First-principles data

## BaSrTiO4 (I4mm)
r²SCAN results
conventional cell volume (Z = 2): 202.9 Å³

## NaCdBi (F-43m)
r²SCAN results
cell volume V (12 atoms): 345.1 Å³

## PbHg2Zn2Se5 (I-4m2)
HSEsol results
volume of the conventional unit cell (20 atoms): 549.5 Å³
volume per atom: 27.47 Å³

## InGa2BAs4 (Cm)
MACE-MPA-0 (machine-learned potential) results
unit-cell volume: 362.4 Å³
number of atoms in the cell: 16

## potassium chromium disulfide (P-3m1)
PET-OMat-S (machine-learned potential) results
unit cell volume (4 atoms): 83.44 Å³

## ZnSe (C222)
r²SCAN results
unit cell volume (12 atoms): 247.4 Å³

## Ti3TaMn2 (P4/mmm)
MACE-MPA-0 (machine-learned potential) results
unit cell volume: 87.56 Å³
number of formula units Z: 1

## Na2CdGe2Se6 (Cc)
optB86b-vdW results
conventional cell volume: 1209 Å³
number of atoms in the cell: 44

## La2SiC (I-42d)
r²SCAN results
conventional cell volume (32 atoms): 762.9 Å³

## Ti6PdSn (P3)
r²SCAN results
cell volume (24 atoms): 405.8 Å³

## La2Be3H12 (Im-3m)
r²SCANh results
cell volume (68 atoms): 698.4 Å³

## NbWS2Se2 (P-6m2)
GFN1-xTB (tight binding) results
volume of the unit cell: 103.9 Å³
number of atoms in the cell: 6
volume per atom: 17.32 Å³

## CsCl-type titanium aluminide
WC results
cell volume (2 atoms): 31.62 Å³
volume per atom: 15.81 Å³

## TlMn3(CO3)4 (R32)
r²SCAN+U results
cell volume V (hexagonal axes, 60 atoms): 681.0 Å³

## ScFeB4 (Pbam)
GGA-PBE results
volume of the unit cell: 207.1 Å³
number of atoms in the cell: 24

## alpha-manganese(III) oxyhydroxide
r²SCAN+U+rVV10 results
unit cell volume: 139.4 Å³
number of formula units Z: 4

## Ru2RhNiAl4 (Pmm2)
MACE-MPA-0 (machine-learned potential) results
unit cell volume: 105.7 Å³
number of atoms in the cell: 8
volume per atom: 13.21 Å³

## PbSi6 (P-3m1)
r²SCAN results
volume of the unit cell (Z = 11): 1699 Å³

## Zn2PI (P3m1)
GGA-PBEsol results
cell volume V: 100.5 Å³
number of formula units Z: 1

## IrIn6Si2O8 (Fm-3m)
GGA-PBEsol results
volume of the conventional unit cell (Z = 4): 1003 Å³
volume per atom: 14.75 Å³

## FeSb3O6 (P2_1/c)
r²SCAN+U+rVV10 results
unit-cell volume (Z = 4): 588.0 Å³
volume per atom: 14.70 Å³

## titanium monosilicide (Pm-3m)
SevenNet-l3i5 (machine-learned potential) results
cell volume (2 atoms): 29.70 Å³
volume per atom: 14.85 Å³

## TiW3Al2C2 (P3m1)
SevenNet-l3i5 (machine-learned potential) results
unit cell volume: 108.2 Å³
number of atoms in the cell: 8

## Co3Ir (Immm)
MACE-MPA-0 (machine-learned potential) results
unit cell volume (8 atoms): 97.25 Å³